First-principles data

Compound; Space group; Theory; Remark; Result; experimental value
AuFr₂As; Cmcm, orthorhombic; r2SCAN+rVV10; -; "energy above the ground-state hull 0.0 meV per atom; D_calc 7.98 g/cm³; SOC-corrected formation energy -0.562 eV/atom"; -
AgFrCl₄; C2/c, monoclinic; r2SCAN+rVV10; -; "energy above the ground-state hull 56 meV per atom; D_calc 4.31 g/cm³; SOC-corrected formation energy -1.132 eV/atom"; -
PbRa₂TeO₆; Fm-3m, cubic; DFT (r2SCAN); -; "energy above the ground-state hull 0.0 meV per atom; cohesive energy (E_coh) 4.56 eV/atom; D_calc 8.74 g/cm³; SOC-corrected formation energy -2.011 eV/atom"; -
CrFeCoO₄; P4₁22, tetragonal; r2SCAN+U; -; "energy above the ground-state hull 8 meV per atom; D_calc 5.17 g/cm³"; -
C₁₄H₁₄BrNO₅; P2₁, monoclinic; r2SCAN+rVV10; -; "energy above the ground-state hull 340 meV per atom; cohesive energy (E_coh) 4.83 eV/atom; D_calc 1.72 g/cm³"; -
KEuF4; Pnma; DFT (r2SCAN); -; "energy above the ground-state hull 0.0 meV per atom; cohesive energy (E_coh) 4.79 eV/atom; D_calc 5.10 g/cm³"; -
GeH3SCl3; Cm; r2SCAN+rVV10; -; "energy above the ground-state hull 26 meV per atom; cohesive energy (E_coh) 2.85 eV/atom; D_calc 2.26 g/cm³"; -
TlK₃Cs₂F₆; C2/m, monoclinic; DFT (r2SCAN); -; "energy above the ground-state hull 31 meV per atom; cohesive energy (E_coh) 3.64 eV/atom; D_calc 4.43 g/cm³; SOC-corrected formation energy -2.686 eV/atom"; -
TiK₂F₅; Pnma, orthorhombic; r2SCAN+U; -; "energy above the ground-state hull 10 meV per atom; D_calc 3.02 g/cm³"; -
C₈H₈Cl₂CuNO₂; P-1, triclinic; r2SCAN+rVV10; -; "energy above the ground-state hull 181 meV per atom; cohesive energy (E_coh) 4.80 eV/atom; D_calc 1.99 g/cm³"; -
PdCs₃F₆; P4/mnc, tetragonal; DFT (r2SCAN); -; "energy above the ground-state hull 21 meV per atom; cohesive energy (E_coh) 3.59 eV/atom; D_calc 4.76 g/cm³"; -
Cs2VI2Br4; I4/mmm; r2SCAN+U+rVV10; -; "energy above the ground-state hull 80 meV per atom; D_calc 4.59 g/cm³; SOC-corrected formation energy -1.304 eV/atom"; -
potassium copper phosphate (KCuPO₄); P2₁, monoclinic; DFT (r2SCAN); -; "energy above the ground-state hull 13 meV per atom; cohesive energy (E_coh) 4.78 eV/atom; D_calc 3.33 g/cm³"; -
C₂₀H₈Cl₂N₄O₄; P2₁/c, monoclinic; r2SCAN+rVV10; -; "energy above the ground-state hull 281 meV per atom; cohesive energy (E_coh) 5.59 eV/atom; D_calc 1.82 g/cm³"; -
RbLu(SeO4)2; C2/m; DFT (r2SCAN); -; "energy above the ground-state hull 0.0 meV per atom; cohesive energy (E_coh) 4.42 eV/atom; D_calc 4.23 g/cm³"; -
Np₂UCa₃N₆; C2/m, monoclinic; DFT (r2SCAN); -; "energy above the ground-state hull 11 meV per atom; cohesive energy (E_coh) 5.65 eV/atom; D_calc 8.30 g/cm³"; -
C₁₅H₁₃Cl₃LuN₃O; P-1, triclinic; r2SCAN+rVV10; -; "energy above the ground-state hull 193 meV per atom; cohesive energy (E_coh) 5.16 eV/atom; D_calc 2.24 g/cm³"; -
Ba3Al2ZrO8; P-3m1; DFT (r2SCAN); -; "energy above the ground-state hull 48 meV per atom; cohesive energy (E_coh) 6.29 eV/atom; D_calc 5.33 g/cm³"; -
W₂MgLi₂O₈; P-1, triclinic; DFT (r2SCAN); -; "energy above the ground-state hull 0.0 meV per atom; cohesive energy (E_coh) 5.88 eV/atom; D_calc 6.54 g/cm³; SOC-corrected formation energy -2.524 eV/atom"; -
ErSmNCl₃; C2/m, monoclinic; r2SCAN+rVV10; 4f levels left out; "energy above the ground-state hull 23 meV per atom; D_calc 5.37 g/cm³"; -
C₂₁H₃₆O₈; P1, triclinic; r2SCAN+rVV10; -; "energy above the ground-state hull 114 meV per atom; cohesive energy (E_coh) 4.51 eV/atom; D_calc 1.34 g/cm³"; -
potassium molybdate(VI) (K₂MoO₄); C2/m, monoclinic; DFT (r2SCAN); -; "energy above the ground-state hull 0.0 meV per atom; cohesive energy (E_coh) 4.95 eV/atom; D_calc 3.12 g/cm³"; density 3.105 g/cm³ (monoclinic, X-ray powder diffraction)
FrNa₂Be₆B₅O₁₅; C2, monoclinic; DFT (r2SCAN); -; "energy above the ground-state hull 5 meV per atom; D_calc 3.16 g/cm³; SOC-corrected formation energy -2.704 eV/atom"; -
VNpSrO₆; P312, trigonal; r2SCAN+U; -; "energy above the ground-state hull 133 meV per atom; D_calc 5.97 g/cm³"; -